First-principles data

Within r2SCAN+rVV10, HgTaS2 (R-3m, rhombohedral) is found to have a plasma frequency ωp along a of 4.69 eV, a b-axis plasma frequency of 4.69 eV, an ωp (E ∥ c) of 2.14 eV and a highest Drude plasma frequency along any direction of 4.69 eV.